DFT results

Measurements on As2Te3 (monoclinic, C2/m) find a band gap of 1.0 eV (0 K). Within HSE06, trigonal As$_{2}$Te$_{3}$ (P$\bar{3}$m1) is found to have a calculated electronic band gap of 0.52 eV.

Within HSE06, orthorhombic ordered LiCd$_{0.75}$Zn$_{0.25}$P (Pmn2$_{1}$) is found to have a calculated electronic band gap of 1.30 eV.

As measured, unstrained C (diamond, Fd-3m) has a band gap of 5.5 eV (bulk). Within RPBE, diamond (C) (+1.6% biaxial strain parallel to (001)) is found to have a calculated electronic band gap of 3.55 eV.

As measured, unstrained NiO (rocksalt, Fm-3m) has a band gap of 4.2 eV. Within LDA (VWN), cubic NiO (+2.4% biaxial strain parallel to (001)) (remark: not the ground state) is found to have a calculated electronic band gap of 0.00 eV.

tetragonal Mg$_{2}$PoTe (I$\bar{4}$2d) was studied in HSE06, where its calculated electronic band gap equals 2.53 eV.

Within HSE06, monoclinic TlGeBrCl$_{2}$ (Cm) is found to have a calculated electronic band gap of 1.56 eV.

Within r²SCAN, rhombohedral ordered Cs$_{0.5}$Rb$_{0.25}$K$_{0.25}$Br (R$\bar{3}$m) is found to have a calculated electronic band gap of 4.88 eV.

tetragonal ordered Ba$_{0.75}$Ca$_{0.25}$Tb$_{2}$PdO$_{5}$ (I4) was studied in HSE06 (remark: 4f levels left out), where its calculated electronic band gap equals 4.09 eV.

Within r²SCAN, Ni2In-type Cu$_{2}$In is found to have a calculated electronic band gap of 0.00 eV.

Within HSE06, monoclinic NaBeF$_{3}$ (C2/c) is found to have a calculated electronic band gap of 9.62 eV.

triclinic RbFeI$_{4}$ (P$\bar{1}$) was studied in r²SCAN+U+rVV10, where its calculated electronic band gap equals 0.34 eV.

Measurements on unstrained BaTiO3 (tetragonal perovskite) find a band gap of 3.2 eV (approximate value). Within revPBE, rhombohedral BaTiO$_{3}$ (under uniaxial strain of +1.6% in the [0001] direction, other dimensions fixed) is found to have a calculated electronic band gap of 2.53 eV.

scheelite ZrGeO$_{4}$ was studied in PBEsol, where its calculated electronic band gap equals 3.91 eV.

tetragonal TlCuTe (P4/nmm) was studied in HSE06, where its calculated electronic band gap equals 0.45 eV.

Within HSE06+D3, tetragonal SrS$_{3}$ (P$\bar{4}$2$_{1}$m) is found to have a calculated electronic band gap of 2.56 eV.

The (10-10) surface of Al6SbAs5 (P31m) (18.3 Å film) was studied in PBE, where its calculated electronic band gap equals 1.35 eV.